When Sr5Sn3 in I4/mcm is calculated with HSE06 with spin–orbit coupling, the undoped Seebeck coefficient at 300 K is -7 uV/K, the undoped Seebeck coefficient at 600 K is -46 uV/K and the undoped Seebeck coefficient at 900 K is -69 uV/K. We ran HSE06 with spin–orbit coupling on CaP3 in P-1 and found that its undoped Seebeck coefficient at 300 K is -146 uV/K, its undoped Seebeck coefficient at 600 K is -90 uV/K and its undoped Seebeck coefficient at 900 K is -68 uV/K. When As4 Ge1 Si1 Zn2 in I-42m is calculated with HSE06 with spin–orbit coupling, the Seebeck coefficient along a at zero doping and T = 300 K is -202 uV/K, the Seebeck coefficient along a at zero doping and T = 600 K is -157 uV/K, the Seebeck coefficient along a at zero doping and T = 900 K is -117 uV/K, the Seebeck tensor component Scc at 300 K without doping is -261 uV/K, the Seebeck tensor component Scc at 600 K without doping is -133 uV/K and the Seebeck tensor component Scc at 900 K without doping is -78 uV/K. When SrCuTeF in P4/nmm is calculated with r2SCAN with spin–orbit coupling, the Seebeck coefficient along a at zero doping and T = 900 K is -362 uV/K and the Seebeck tensor component Scc at 900 K without doping is -1047 uV/K. When Cd2 Hg1 Te3 in Cc is calculated with r2SCAN with spin–orbit coupling (remark: The undoped crystal's own electrons and holes change the coefficient by 10 μV/K or more up to 10¹⁸ per cm³ at 600 K and up to 10¹⁹ at 900 K, and the second set's often at heavier doping and lower temperature too. Those values, of which some even have their sign reversed, hang on the gap, and on giving electrons and holes the same relaxation time. r2SCAN usually makes a gap too narrow. HSE06 gives these bands a gap of 0.72 eV), the undoped Seebeck coefficient at 300 K is -507 uV/K, the undoped Seebeck coefficient at 600 K is -247 uV/K and the undoped Seebeck coefficient at 900 K is -164 uV/K. When Ag1 Cu1 Ga2 O4 in P-6m2 is calculated with HSE06 with spin–orbit coupling, the undoped Seebeck coefficient at 900 K is -567 uV/K. When Na2Se2 in P63/mmc is calculated with r2SCAN with spin–orbit coupling (remark: The undoped crystal's own electrons and holes change the coefficient by 10 μV/K or more up to 10¹⁸ per cm³ at 600 K and up to 10¹⁹ at 900 K, and the second set's often at heavier doping and lower temperature too. Those values, of which some even have their sign reversed, hang on the gap, and on giving electrons and holes the same relaxation time. r2SCAN usually makes a gap too narrow. HSE06 gives these bands a gap of 1.27 eV), the Seebeck coefficient along a at zero doping and T = 600 K is -376 uV/K, the Seebeck coefficient along a at zero doping and T = 900 K is -268 uV/K and the Seebeck tensor component Scc at 600 K without doping is -337 uV/K. When Ba1 Mg1 Si1 in P4/nmm is calculated with HSE06 with spin–orbit coupling, the undoped Seebeck coefficient at 300 K is 14 uV/K, the undoped Seebeck coefficient at 600 K is 23 uV/K and the undoped Seebeck coefficient at 900 K is 28 uV/K. When AgAl3As2Te2 in P-4m2 is calculated with r2SCAN with spin–orbit coupling (remark: The undoped crystal's own electrons and holes change the coefficient by 10 μV/K or more up to 10¹⁸ per cm³ at 900 K, and the second set's often at heavier doping and lower temperature too. Those values hang on the gap, and on giving electrons and holes the same relaxation time. r2SCAN usually makes a gap too narrow. HSE06 gives these bands a gap of 1.46 eV), the Seebeck coefficient along a at zero doping and T = 600 K is -224 uV/K, the Seebeck coefficient along a at zero doping and T = 900 K is -147 uV/K and the Seebeck tensor component Scc at 900 K without doping is -315 uV/K. When Cu2GeS3 (copper germanium sulfide) in Imm2 is calculated with r2SCAN with spin–orbit coupling (remark: The undoped crystal's own electrons and holes change the coefficient by 10 μV/K or more up to 10²⁰ per cm³ at 300 K, up to 10²⁰ at 600 K and up to 10²¹ at 900 K, and the second set's often at heavier doping and lower temperature too. Those values, of which some even have their sign reversed, hang on the overlap, and on giving electrons and holes the same relaxation time. r2SCAN can close a real gap. HSE06 gives these bands a gap of 0.65 eV), the undoped Seebeck coefficient at 300 K is -6 uV/K, the undoped Seebeck coefficient at 600 K is -39 uV/K and the undoped Seebeck coefficient at 900 K is -50 uV/K. We ran HSE06 with spin–orbit coupling on CsCl-type rhodium aluminide and found that its undoped Seebeck coefficient at 300 K is -3 uV/K, its undoped Seebeck coefficient at 600 K is -6 uV/K and its undoped Seebeck coefficient at 900 K is -9 uV/K. When Al1 C3 Y3 in Pmma is calculated with HSE06 with spin–orbit coupling, the thermoelectric power of the undoped crystal parallel to the b axis at 300 K is -6 uV/K, the thermoelectric power of the undoped crystal parallel to the b axis at 600 K is -7 uV/K and the thermoelectric power of the undoped crystal parallel to the b axis at 900 K is -5 uV/K. When BaNiO3-type barium titanium sulfide is calculated with r2SCAN with spin–orbit coupling (remark: The undoped crystal's own electrons and holes change the coefficient by 10 μV/K or more up to 10²⁰ per cm³ at 300 K, up to 10²⁰ at 600 K and up to 10²¹ at 900 K, and the second set's often at heavier doping and lower temperature too. Those values, of which some even have their sign reversed, hang on the overlap, and on giving electrons and holes the same relaxation time. r2SCAN can close a real gap. HSE06 gives these bands a gap of 0.17 eV), the Seebeck coefficient along a at zero doping and T = 300 K is 50 uV/K, the Seebeck coefficient along a at zero doping and T = 600 K is 91 uV/K, the Seebeck coefficient along a at zero doping and T = 900 K is 135 uV/K, the Seebeck tensor component Scc at 300 K without doping is -78 uV/K, the Seebeck tensor component Scc at 600 K without doping is -129 uV/K and the Seebeck tensor component Scc at 900 K without doping is -126 uV/K. We ran r2SCAN with spin–orbit coupling on Ag1 La1 S1 Te1 in R-3m and found that its Seebeck tensor component Scc at 900 K without doping is -833 uV/K. When kesterite Cu2ZnGeS4 in I-4 is calculated with r2SCAN with spin–orbit coupling (remark: The undoped crystal's own electrons and holes change the coefficient by 10 μV/K or more up to 10¹⁸ per cm³ at 900 K, and the second set's often at heavier doping and lower temperature too. Those values hang on the gap, and on giving electrons and holes the same relaxation time. r2SCAN usually makes a gap too narrow. HSE06 gives these bands a gap of 1.91 eV), the undoped Seebeck coefficient at 600 K is -498 uV/K and the undoped Seebeck coefficient at 900 K is -290 uV/K. When Au1 Ba1 Sb1 Sr1 in F-43m is calculated with HSE06 with spin–orbit coupling, the undoped Seebeck coefficient at 600 K is -151 uV/K and the undoped Seebeck coefficient at 900 K is -71 uV/K. We ran HSE06 with spin–orbit coupling on As2 S6 Sn1 Tl2 in P-3 and found that its undoped Seebeck coefficient at 900 K is -406 uV/K. We ran r2SCAN with spin–orbit coupling on Co1 Ge1 Ta1 in Pnma (remark: The undoped crystal's own electrons and holes change the coefficient by 10 μV/K or more up to 10²¹ per cm³ at 300 K, up to 10²¹ at 600 K and up to 10²¹ at 900 K, and the second set's often at heavier doping and lower temperature too. Those values, of which some even have their sign reversed, hang on the overlap, and on giving electrons and holes the same relaxation time. HSE06 gives these bands no gap) and found that its undoped Seebeck coefficient at 300 K is 5 uV/K, its undoped Seebeck coefficient at 600 K is -9 uV/K and its undoped Seebeck coefficient at 900 K is -13 uV/K. We ran r2SCAN with spin–orbit coupling on Ca3 S1 Te2 in P-3m1 and found that its Seebeck coefficient along a at zero doping and T = 900 K is -112 uV/K and its Seebeck tensor component Scc at 900 K without doping is -730 uV/K. We ran HSE06 with spin–orbit coupling on Sc3OsC4 in C2/m and found that its undoped Seebeck coefficient at 300 K is 12 uV/K, its undoped Seebeck coefficient at 600 K is 24 uV/K and its undoped Seebeck coefficient at 900 K is 30 uV/K. When CuPt-ordered In2AsP in R3m is calculated with HSE06 with spin–orbit coupling, the undoped Seebeck coefficient at 600 K is -472 uV/K and the undoped Seebeck coefficient at 900 K is -306 uV/K. When Ba2 Cu5 S6 Y1 in C2/m is calculated with HSE06 with spin–orbit coupling, the undoped Seebeck coefficient at 900 K is -364 uV/K. When Bi2 Hf1 Mg1 Pd2 in I-42d is calculated with r2SCAN with spin–orbit coupling (remark: The undoped crystal's own electrons and holes change the coefficient by 10 μV/K or more up to 10¹⁹ per cm³ at 300 K, up to 10²⁰ at 600 K and up to 10²⁰ at 900 K, and the second set's often at heavier doping and lower temperature too. Those values hang on the overlap, and on giving electrons and holes the same relaxation time. HSE06 gives these bands no gap), the undoped Seebeck coefficient at 300 K is 36 uV/K, the undoped Seebeck coefficient at 600 K is 30 uV/K and the undoped Seebeck coefficient at 900 K is 21 uV/K. When Ag5 Bi1 Se4 in Immm is calculated with r2SCAN with spin–orbit coupling (remark: The undoped crystal's own electrons and holes change the coefficient by 10 μV/K or more up to 10¹⁹ per cm³ at 300 K, up to 10²⁰ at 600 K and up to 10²⁰ at 900 K, and the second set's often at heavier doping and lower temperature too. Those values, of which some even have their sign reversed, hang on the gap, and on giving electrons and holes the same relaxation time. r2SCAN usually makes a gap too narrow. HSE06 gives these bands a gap of 0.43 eV), the Seebeck tensor component Scc at 300 K without doping is 308 uV/K, the Seebeck tensor component Scc at 600 K without doping is -37 uV/K and the Seebeck tensor component Scc at 900 K without doping is -113 uV/K.